CrAsTe (P213) / r2SCAN / elastic constant C11: 164 GPa / elastic constant C12: 33.2 GPa / elastic constant C44: 49.1 GPa
C28H22N4O2 (No. 2) / r2SCAN+rVV10 / elastic constant C11: 17.0 GPa / elastic constant C12: 14.3 GPa / elastic constant C13: 4.6 GPa / elastic constant C22: 21.4 GPa / elastic constant C23: 7.7 GPa / elastic constant C33: 38.8 GPa
Ge3SeTe2 (No. 164) / r2SCAN+rVV10 / elastic constant C11: 120 GPa / elastic constant C12: 20.4 GPa / elastic constant C13: 37.2 GPa / elastic constant C33: 100 GPa / elastic constant C44: 69.2 GPa / elastic constant C14: 25.2 GPa
Hf5InRu6 (No. 71) / r2SCAN / elastic constant C44: 93.7 GPa / elastic constant C55: 129 GPa / elastic constant C66: 93.4 GPa
IrK2LuO6 (No. 225) / r2SCAN / elastic constant C11: 299 GPa / elastic constant C12: 55.6 GPa / elastic constant C44: 61.2 GPa
Ca5InPd4 (No. 123) / r2SCAN / elastic constant C11: 83.8 GPa / elastic constant C12: 38.0 GPa / elastic constant C13: 47.8 GPa / elastic constant C33: 58.6 GPa / elastic constant C44: 26.7 GPa / elastic constant C66: 30.9 GPa
Mn6GaSnC2 (P4/mmm) / r2SCAN / elastic constant C11: 229 GPa / elastic constant C12: 33.5 GPa / elastic constant C13: 43.6 GPa / elastic constant C33: 235 GPa / elastic constant C44: 52.0 GPa / elastic constant C66: 46.2 GPa
MoO3 (Pc) / r2SCAN / elastic constant C46: -6.0 GPa
Ba3OSSe (No. 11) / r2SCAN+rVV10 / elastic constant C44: 12.7 GPa / elastic constant C55: 10.1 GPa / elastic constant C66: 30.7 GPa / elastic constant C15: -6.6 GPa / elastic constant C25: -2.1 GPa / elastic constant C35: -2.9 GPa
Na2Zn3F8 (C2/m) / r2SCAN / elastic constant C46: -1.1 GPa
ordered Ge0.4375Si0.5625 (No. 1) / r2SCAN / elastic constant C11: 151 GPa / elastic constant C12: 53.7 GPa / elastic constant C13: 53.6 GPa / elastic constant C22: 179 GPa / elastic constant C23: 25.4 GPa / elastic constant C33: 179 GPa
Cs3PaTe4 (No. 65) / r2SCAN+rVV10 / elastic constant C11: 29.3 GPa / elastic constant C12: 16.5 GPa / elastic constant C13: 17.8 GPa / elastic constant C22: 28.3 GPa / elastic constant C23: 8.0 GPa / elastic constant C33: 35.4 GPa